Simulation summary

At the HSE06 level, tetragonal MgAl2SiN4 in I-42m, tetragonal shows a calculated band gap E_g of 4.48 eV.
According to r2SCAN, Dy2MgS4 in C2/m has a ΔH_f of -2.16 eV atom⁻¹.
At the r2SCAN with spin–orbit coupling level, holes in ZnInAsSe in R3m (remark: The undoped crystal's own electrons and holes change the coefficient by 10 μV/K or more up to 10¹⁹ per cm³ at 900 K, and the second set's often at heavier doping and lower temperature too. Those values hang on the gap, and on giving electrons and holes the same relaxation time. r2SCAN usually makes a gap too narrow. HSE06 gives these bands a gap of 0.90 eV) shows a thermopower S with 1e+18 carriers/cm³ at 900 K of 137 uV/K, a thermopower S with 1e+19 carriers/cm³ at 900 K of 392 uV/K, a thermopower S with 1e+20 carriers/cm³ at 900 K of 227 uV/K and a thermopower S with 1e+21 carriers/cm³ at 900 K of 96 uV/K.
According to r2SCAN, Ca4PdCu3 in Pmm2 has a C11 of 61.8 GPa, a C12 of 33.8 GPa, a C13 of 28.9 GPa, a C22 of 72.1 GPa, a C23 of 33.0 GPa and a C33 of 63.4 GPa.